DFT results

Q: What does DFT-r2SCAN give for Ca2Rh2GaSn3 (space group Cm)?
A: The elastic constant (C46) is 2.8 GPa.

Task: estimate the r2SCAN+U result for VMoO2 (space group Pc).
Answer: mean electron effective mass 0.15 electron masses

Q: What does r2SCAN+rVV10 give for Ga7AlSb8 (space group F-43m)?
A: The mean on site force constant (Ga) is 129 N/m, the mean on site force constant (Al) is 139 N/m and the mean on site force constant (Sb) is 154 N/m.

Q: What does DFT-r2SCAN give for Ge-III?
A: The elastic constant (C11) is 170 GPa, the elastic constant (C12) is 18.0 GPa, the elastic constant (C13) is 27.8 GPa, the elastic constant (C33) is 95.9 GPa, the elastic constant (C44) is 56.7 GPa and the elastic constant (C66) is 46.2 GPa.

Task: estimate the DFT-PBEsol result for MgPt4Pd4 (space group I4/mmm).
Answer: formation energy -0.3 eV per atom

Task: estimate the r2SCAN+rVV10 result for Nd(OH)3 (space group P63/m).
Answer: shear modulus 26 GPa and Young's modulus 70 GPa

Task: estimate the DFT-r2SCAN result for the (11-20) facet of Cu3In2 (space group P-3m1).
Answer: adsorption energy of CO by r2SCAN -1.06 eV

Task: estimate the r2SCAN+rVV10 shifted to the HSE06 gap result for C16H14CdO7 (space group P-1).
Answer: refractive index at 589 nm (at 6° from b) 1.73, refractive index at 589 nm (at 33° from a) 1.79 and refractive index at 589 nm (at 33° from c) 2.15

Task: estimate the DFT-r2SCAN result for Mg2GaVN4 (space group Pmn21).
Answer: energy above hull 31 meV/atom, cohesive energy 4.76 eV/atom and density 3.95 g/cm³

Task: estimate the r2SCAN+D3(BJ) result for an atomically thin sheet of Ni2AsSe2 (parallel bilayer, Se-on-As stacking).
Answer: density of states within about 0.2 eV of the Fermi level 0.469 states/eV per atom and binding energy of the two layers 0.517 J/m²

Task: estimate the DFT-r2SCAN result for Ce3CdAlS7 (space group P63).
Answer: mean Bader charge (Ce) 1.93 e, mean Bader charge (Cd) 0.91 e, mean Bader charge (Al) 2.35 e and mean Bader charge (S) -1.29 e

Task: estimate the LAK result for CeSn3 (space group Pm-3m) (remark: in its own antiferromagnetic order).
Answer: net magnetic moment 0.0 μB per atom

Q: What does the Wannier-Mott model (on r2SCAN's masses and permittivity) give for In5As3S3 (space group Pmm2) (remark: by the Wannier-Mott model)?
A: The computed binding energy of the exciton that the optical gap counts is 0.01 eV.

Q: What does DFT-r2SCAN give for Bi4V2O11 (space group P-1)?
A: The elastic constant (C24) is 8.4 GPa, the elastic constant (C25) is 8.4 GPa, the elastic constant (C26) is -15.1 GPa, the elastic constant (C34) is 11.7 GPa, the elastic constant (C35) is -3.3 GPa and the elastic constant (C36) is -6.5 GPa.

Q: What does rev-vdW-DF2 give for YInSe3 (space group P3m1)?
A: The computed band gap is 0.7 eV.

Q: What does DFT-r2SCAN give for the (10-2) facet of Mn2FeC (space group P21/c)?
A: The surface energy is 1.9 J/m².

Task: estimate the DFT-r2SCAN result for Ni3Rh3Pt (space group R-3).
Answer: field gradient Vzz (Ni) 1.32 ×10²¹ V/m², field gradient's asymmetry (Ni) 0.22, quadrupole coupling size (Ni) 5.15 MHz, highest NQR line (Ni) 2.60 MHz and field gradient Vzz (Rh) 1.33 ×10²¹ V/m²

Q: What does r2SCAN+rVV10 give for YCuO2(11-22)/SnF3(100)?
A: The work of separation is 1.25 J/m², the shortest distance across is 2.02 Å and the interface dipole is -0.66 eV.

Q: What does DFT-r2SCAN give for Co2NiInC (space group P4/mmm)?
A: The wavelength (dip in reflectance) is 390 nm and the reflectance (dip in reflectance) is 33 %.

Q: What does r2SCAN+rVV10 give for BaCaAsF (space group P4/nmm)?
A: The distance to the next valence band is 0.00 eV.

Task: estimate the DFT-r2SCAN result for SrPt2InGe (space group P21/m).
Answer: permittivity at 633 nm (ε1) -6.4 and permittivity at 633 nm (ε2) 14

Task: estimate the DFT-r2SCAN result for Sr4Mg3F14 (space group P-62m).
Answer: electron Frohlich coupling 4.71, electron polaron binding 227 meV, electron polaron mass 1.8 m_e and mean longitudinal polar phonon 45 meV

Q: What does DFT-r2SCAN give for Hf3Zr3GeSb2 (space group P-62m)?
A: The field gradient Vzz (Hf) is -13.6 ×10²¹ V/m², the field gradient's asymmetry (Hf) is 0.95, the quadrupole coupling size (Hf) is 1105 MHz, the highest NQR line (Hf) is 214 MHz, the field gradient Vzz (Zr) is 0.91 ×10²¹ V/m² and the field gradient's asymmetry (Zr) is 0.07.

Task: estimate the r2SCAN+U shifted to the HSE06 gap result for Cs2CrH4F10 (space group P21/c).
Answer: onset of direct absorption at 1 per μm 5.09 eV, computed onset above band gap 1.75 eV, onset of direct absorption at 10 per μm 5.30 eV, direct absorption at 589 nm 0.00 per μm and efficiency of an ideal solar cell 0.5 μm thick by direct absorption 0.1 %